Computed values

Q: What does G₀W₀@r²SCAN give for Ca2Ni3O8 in C2/m?
A: The calculated excess of the least direct gap over the band gap by G0W0, before the exciton is 0.08 eV.